r2SCAN+rVV10 predicts that C₅H₅BBrF₄N [C2/c, monoclinic] has an energy spacing of the two uppermost valence bands of 0.13 eV. r2SCAN+rVV10 gives PbGaBrCl2 [P21/m] an energy spacing of the two uppermost valence bands of 0.24 eV. r2SCAN+rVV10 gives CsK₂OCl [P4/mmm, tetragonal] an energy spacing of the two uppermost valence bands of 0.35 eV. r2SCAN predicts that PtSi₆₄ [P4̄3m, cubic] has an energy spacing of the two uppermost valence bands of 0.02 eV. r2SCAN gives Ba(NH₂)₂ [I4₁/amd, tetragonal] an energy spacing of the two uppermost valence bands of 0.00 eV. r2SCAN+rVV10 predicts that NaBaTbCl6 [P-31c] has an energy spacing of the two uppermost valence bands of 0.00 eV.